Calculated properties

| crystal | functional | remark | result |
|---|---|---|---|
| amorphous Sn70Si16Zn14 oxide | r2SCAN+rVV10 | a learned potential made the glass | vibrational specific heat (harmonic, T = 500 K) 0.493 J g⁻¹ K⁻¹; vibrational specific heat (harmonic, T = 600 K) 0.512 J g⁻¹ K⁻¹ |
| amorphous Ge24Si10Se41Te25 | r2SCAN+rVV10 | a learned potential made the glass | vibrational specific heat (harmonic, T = 500 K) 0.288 J g⁻¹ K⁻¹; vibrational specific heat (harmonic, T = 600 K) 0.290 J g⁻¹ K⁻¹ |
| non-crystalline hafnium aluminum zirconium lanthanum oxynitride (Al/(Hf+Al+Zr+La) = 0.26, Zr/(Hf+Al+Zr+La) = 0.15, La/(Hf+Al+Zr+La) = 0.09, N/(N+O) = 0.31) | r2SCAN+rVV10 | a learned potential made the glass | vibrational specific heat (harmonic, T = 500 K) 0.387 J g⁻¹ K⁻¹; vibrational specific heat (harmonic, T = 600 K) 0.401 J g⁻¹ K⁻¹ |
| a-Zr0.53Hf0.34P0.13 | r2SCAN | a learned potential made the glass; some cells are partly ordered | vibrational specific heat (harmonic, T = 500 K) 0.217 J g⁻¹ K⁻¹; vibrational specific heat (harmonic, T = 600 K) 0.218 J g⁻¹ K⁻¹ |
| non-crystalline Hf0.7Nb0.3O2.15 | r2SCAN+rVV10 | a learned potential made the glass | vibrational specific heat (harmonic, T = 500 K) 0.373 J g⁻¹ K⁻¹; vibrational specific heat (harmonic, T = 600 K) 0.386 J g⁻¹ K⁻¹ |
| amorphous Ge26Se57S17 | r2SCAN+rVV10 | a learned potential made the glass | vibrational specific heat (harmonic, T = 100 K) 0.227 J g⁻¹ K⁻¹; vibrational specific heat (harmonic, T = 150 K) 0.279 J g⁻¹ K⁻¹; vibrational specific heat (harmonic, T = 200 K) 0.307 J g⁻¹ K⁻¹; vibrational specific heat (harmonic, T = 250 K) 0.324 J g⁻¹ K⁻¹; vibrational specific heat (harmonic, T = 300 K) 0.334 J g⁻¹ K⁻¹; vibrational specific heat (harmonic, T = 400 K) 0.344 J g⁻¹ K⁻¹ |
| amorphous Fe69Si17B14 | r2SCAN | a learned potential made the glass | vibrational specific heat (harmonic, T = 100 K) 0.238 J g⁻¹ K⁻¹; vibrational specific heat (harmonic, T = 150 K) 0.345 J g⁻¹ K⁻¹; vibrational specific heat (harmonic, T = 200 K) 0.411 J g⁻¹ K⁻¹; vibrational specific heat (harmonic, T = 250 K) 0.452 J g⁻¹ K⁻¹; vibrational specific heat (harmonic, T = 300 K) 0.478 J g⁻¹ K⁻¹; vibrational specific heat (harmonic, T = 400 K) 0.509 J g⁻¹ K⁻¹ |
| a-W0.51B0.36Zr0.13 | r2SCAN | a learned potential made the glass | vibrational specific heat (harmonic, T = 100 K) 0.106 J g⁻¹ K⁻¹; vibrational specific heat (harmonic, T = 150 K) 0.138 J g⁻¹ K⁻¹; vibrational specific heat (harmonic, T = 200 K) 0.159 J g⁻¹ K⁻¹; vibrational specific heat (harmonic, T = 250 K) 0.175 J g⁻¹ K⁻¹; vibrational specific heat (harmonic, T = 300 K) 0.187 J g⁻¹ K⁻¹; vibrational specific heat (harmonic, T = 400 K) 0.201 J g⁻¹ K⁻¹ |
| non-crystalline Ge0.44Se0.28Te0.28 | r2SCAN+rVV10 | a learned potential made the glass | vibrational specific heat (harmonic, T = 500 K) 0.274 J g⁻¹ K⁻¹; vibrational specific heat (harmonic, T = 600 K) 0.275 J g⁻¹ K⁻¹ |
| a-Fe0.39Co0.31B0.2Cr0.1 | r2SCAN | a learned potential made the glass | vibrational specific heat (harmonic, T = 100 K) 0.232 J g⁻¹ K⁻¹; vibrational specific heat (harmonic, T = 150 K) 0.331 J g⁻¹ K⁻¹; vibrational specific heat (harmonic, T = 200 K) 0.390 J g⁻¹ K⁻¹; vibrational specific heat (harmonic, T = 250 K) 0.427 J g⁻¹ K⁻¹; vibrational specific heat (harmonic, T = 300 K) 0.452 J g⁻¹ K⁻¹; vibrational specific heat (harmonic, T = 400 K) 0.480 J g⁻¹ K⁻¹ |
| amorphous Ti78Zr22 oxide | r2SCAN+rVV10 | a learned potential made the glass | vibrational specific heat (harmonic, T = 500 K) 0.737 J g⁻¹ K⁻¹; vibrational specific heat (harmonic, T = 600 K) 0.764 J g⁻¹ K⁻¹ |
| a-Fe0.61B0.21P0.18 | r2SCAN | a learned potential made the glass | vibrational specific heat (harmonic, T = 500 K) 0.553 J g⁻¹ K⁻¹; vibrational specific heat (harmonic, T = 600 K) 0.564 J g⁻¹ K⁻¹ |
| non-crystalline Se0.85Si0.15 | r2SCAN+rVV10 | a learned potential made the glass | vibrational specific heat (harmonic, T = 500 K) 0.339 J g⁻¹ K⁻¹; vibrational specific heat (harmonic, T = 600 K) 0.342 J g⁻¹ K⁻¹ |
| amorphous La59Nb41 oxide | r2SCAN+rVV10 | a learned potential made the glass | vibrational specific heat (harmonic, T = 500 K) 0.438 J g⁻¹ K⁻¹; vibrational specific heat (harmonic, T = 600 K) 0.450 J g⁻¹ K⁻¹ |
| non-crystalline silicon lanthanum aluminum oxynitride (La/(Si+La+Al) = 0.18, Al/(Si+La+Al) = 0.06, N/(N+O) = 0.59) | r2SCAN+rVV10 | a learned potential made the glass | vibrational specific heat (harmonic, T = 100 K) 0.178 J g⁻¹ K⁻¹; vibrational specific heat (harmonic, T = 150 K) 0.289 J g⁻¹ K⁻¹; vibrational specific heat (harmonic, T = 200 K) 0.386 J g⁻¹ K⁻¹; vibrational specific heat (harmonic, T = 250 K) 0.468 J g⁻¹ K⁻¹; vibrational specific heat (harmonic, T = 300 K) 0.537 J g⁻¹ K⁻¹; vibrational specific heat (harmonic, T = 400 K) 0.638 J g⁻¹ K⁻¹ |
| non-crystalline S0.54Ge0.32Sn0.14 | r2SCAN+rVV10 | a learned potential made the glass | vibrational specific heat (harmonic, T = 100 K) 0.259 J g⁻¹ K⁻¹; vibrational specific heat (harmonic, T = 150 K) 0.328 J g⁻¹ K⁻¹; vibrational specific heat (harmonic, T = 200 K) 0.365 J g⁻¹ K⁻¹; vibrational specific heat (harmonic, T = 250 K) 0.387 J g⁻¹ K⁻¹; vibrational specific heat (harmonic, T = 300 K) 0.401 J g⁻¹ K⁻¹; vibrational specific heat (harmonic, T = 400 K) 0.415 J g⁻¹ K⁻¹ |
| a-Co0.7B0.25Ga0.05 | r2SCAN | a learned potential made the glass | vibrational specific heat (harmonic, T = 100 K) 0.219 J g⁻¹ K⁻¹; vibrational specific heat (harmonic, T = 150 K) 0.317 J g⁻¹ K⁻¹; vibrational specific heat (harmonic, T = 200 K) 0.378 J g⁻¹ K⁻¹; vibrational specific heat (harmonic, T = 250 K) 0.418 J g⁻¹ K⁻¹; vibrational specific heat (harmonic, T = 300 K) 0.444 J g⁻¹ K⁻¹; vibrational specific heat (harmonic, T = 400 K) 0.475 J g⁻¹ K⁻¹ |
| non-crystalline Se0.42As0.34Ga0.24 | r2SCAN+rVV10 | a learned potential made the glass | vibrational specific heat (harmonic, T = 500 K) 0.324 J g⁻¹ K⁻¹; vibrational specific heat (harmonic, T = 600 K) 0.326 J g⁻¹ K⁻¹ |
| non-crystalline Sb0.37Te0.36Ge0.27 | r2SCAN+rVV10 | a learned potential made the glass | vibrational specific heat (harmonic, T = 500 K) 0.223 J g⁻¹ K⁻¹; vibrational specific heat (harmonic, T = 600 K) 0.224 J g⁻¹ K⁻¹ |
| non-crystalline Mg0.35Si0.3B0.27Al0.08O1.48 | r2SCAN+rVV10 | a learned potential made the glass | vibrational specific heat (harmonic, T = 500 K) 1.07 J g⁻¹ K⁻¹; vibrational specific heat (harmonic, T = 600 K) 1.14 J g⁻¹ K⁻¹ |
| non-crystalline Sn0.42Zn0.27Al0.25Ga0.06O1.57 | r2SCAN+rVV10 | a learned potential made the glass | vibrational specific heat (harmonic, T = 100 K) 0.183 J g⁻¹ K⁻¹; vibrational specific heat (harmonic, T = 150 K) 0.277 J g⁻¹ K⁻¹; vibrational specific heat (harmonic, T = 200 K) 0.353 J g⁻¹ K⁻¹; vibrational specific heat (harmonic, T = 250 K) 0.412 J g⁻¹ K⁻¹; vibrational specific heat (harmonic, T = 300 K) 0.456 J g⁻¹ K⁻¹; vibrational specific heat (harmonic, T = 400 K) 0.513 J g⁻¹ K⁻¹ |
| non-crystalline Si0.5La0.25Zr0.25O1.88 | r2SCAN+rVV10 | a learned potential made the glass | vibrational specific heat (harmonic, T = 500 K) 0.597 J g⁻¹ K⁻¹; vibrational specific heat (harmonic, T = 600 K) 0.625 J g⁻¹ K⁻¹ |
| non-crystalline Te0.38Si0.29Se0.19In0.14 | r2SCAN+rVV10 | a learned potential made the glass | vibrational specific heat (harmonic, T = 100 K) 0.187 J g⁻¹ K⁻¹; vibrational specific heat (harmonic, T = 150 K) 0.221 J g⁻¹ K⁻¹; vibrational specific heat (harmonic, T = 200 K) 0.242 J g⁻¹ K⁻¹; vibrational specific heat (harmonic, T = 250 K) 0.254 J g⁻¹ K⁻¹; vibrational specific heat (harmonic, T = 300 K) 0.262 J g⁻¹ K⁻¹; vibrational specific heat (harmonic, T = 400 K) 0.271 J g⁻¹ K⁻¹ |
| non-crystalline silicon yttrium oxynitride (Y/(Si+Y) = 0.09, N/(N+O) = 0.17) | r2SCAN+rVV10 | a learned potential made the glass | vibrational specific heat (harmonic, T = 500 K) 0.891 J g⁻¹ K⁻¹; vibrational specific heat (harmonic, T = 600 K) 0.950 J g⁻¹ K⁻¹ |